DFT results

| Formula | Space group | Functional | Remark | Result |
|---|---|---|---|---|
| Heusler ZrAu2In | Fm-3m, cubic | SCAN | - | unit cell volume (Z = 4) 304.8 Å³ |
| normal spinel MgGa2O4 | - | DFT-PBE | - | unit cell volume 604.8 Å³; number of atoms in the cell 56 |
| Zr3O3N2 | Cmcm, orthorhombic | DFT (r2SCAN) | - | unit cell volume (Z = 4) 458.9 Å³ |
| Na2NiO2 (sodium nickel oxide) | R-3m, rhombohedral | DFT (r2SCAN) | - | unit cell volume (hexagonal axes, 15 atoms) 213.8 Å³ |
| Ba2BiTaO6 (barium bismuth tantalum oxide) | P4/mmm, tetragonal | DFT-PBE | - | unit cell volume (10 atoms) 162.7 Å³ |
| ScNi2Si2 (scandium nickel silicide) | I4/mmm, tetragonal | hybrid DFT (HSE06) | - | unit cell volume 137.0 Å³; number of atoms in the cell 10 |
| ZnO | P3m1 | vdW-DF-cx | - | unit cell volume (12 atoms) 142.8 Å³; volume per atom 11.90 Å³ |
| C2H4O2N2 | P-1, triclinic | r2SCAN+D4 | - | unit cell volume (10 atoms) 82.40 Å³; volume per atom 8.240 Å³ |
| KFeO2 (potassium iron oxide) | I-42d, tetragonal | r2SCAN+U | - | unit cell volume (16 atoms) 252.0 Å³ |
| HgPbS2 (mercury lead sulfide) | Cm, monoclinic | hybrid DFT (HSE06) | - | unit cell volume 475.0 Å³; number of formula units Z 4 |
| MnP-type FeP | - | DFT-PBEsol | - | unit cell volume 87.74 Å³; number of atoms in the cell 8 |
| SrCoAl6 | P4/mmm | DFT (r2SCAN) | - | unit cell volume 151.2 Å³; number of atoms in the cell 8 |
| HfTaSeTe3 | Pm | r2SCAN+rVV10 | - | unit cell volume (6 atoms) 165.1 Å³ |
| Ca5Si3 (calcium silicide) | I4/mcm, tetragonal | DFT (LDA) | - | unit cell volume (Z = 4) 817.3 Å³ |
| Fr3CsCuBr3 | Amm2 | PET-MAD-S 1.6 (machine-learned potential) | - | unit cell volume 788.3 Å³; number of atoms in the cell 16 |
| CuPCl | R-3m, rhombohedral | r2SCAN+rVV10 | - | unit cell volume (hexagonal axes, Z = 6) 333.9 Å³ |
| rhombohedral Sb | R-3m | DFT-PBEsol | - | unit cell volume (hexagonal axes) 178.7 Å³; number of atoms in the cell 6; volume per atom 29.79 Å³ |
| Co2NiCu3As3 (cobalt nickel copper arsenide) | P4/nmm, tetragonal | r2SCAN+rVV10 | - | unit cell volume 232.6 Å³; number of atoms in the cell 18 |
| AgRhS2 (silver rhodium sulfide) | R-3m, rhombohedral | r2SCAN-L | - | unit cell volume (hexagonal axes) 235.2 Å³; number of atoms in the cell 12 |
| Ca3Zn2Al9 | Immm | DFT (r2SCAN) | - | unit cell volume (Z = 2) 552.4 Å³; volume per atom 19.73 Å³ |
| Zn3Hg3S4Te2 | P3m1, trigonal | SOGGA | - | unit cell volume (12 atoms) 295.8 Å³ |
| TlSrI3 | R-3 | r2SCAN+rVV10 | - | unit cell volume (hexagonal axes) 1403 Å³; number of formula units Z 6; volume per atom 46.78 Å³ |
| Ti2BN | Pmmm, orthorhombic | revTPSS | - | unit cell volume (16 atoms) 159.7 Å³ |
| TaMoSe2Te2 | P-6m2, hexagonal | optB88-vdW | - | unit cell volume (Z = 1) 149.6 Å³ |
| Mn-Pt compound MnPt | Pm-3m, cubic | DFT-PBEsol | not the ground state | unit cell volume 29.11 Å³; number of atoms in the cell 2 |
| ScInGa2O6 (scandium indium gallium oxide) | R3, rhombohedral | SevenNet-l3i5+D3(BJ) (machine-learned potential) | - | unit cell volume (hexagonal axes) 330.8 Å³; number of atoms in the cell 30 |
| tetragonal PdO | P42/mmc, tetragonal | DFT-PBEsol | - | unit cell volume 49.69 Å³; number of atoms in the cell 4 |
| Ba2PdIrO6 (barium palladium iridium oxide) | Fm-3m, cubic | DFT (r2SCAN) | - | unit cell volume (40 atoms) 554.8 Å³ |
| Ga4NPAs2 | Amm2 | PET-MAD-S 1.6 (machine-learned potential) | - | unit cell volume (16 atoms) 304.0 Å³ |
| Ti-Co-Al compound Ti3Co2Al3 | P-62m, hexagonal | PET-OMat-S (machine-learned potential) | - | unit cell volume (8 atoms) 117.5 Å³; volume per atom 14.69 Å³ |
| Ru | Fm-3m | MACE-MPA-0 (machine-learned potential) | - | unit cell volume (4 atoms) 56.14 Å³ |
| SrTl2O2 | R-3m | r2SCAN+rVV10 | - | unit cell volume (hexagonal axes, Z = 3) 309.0 Å³ |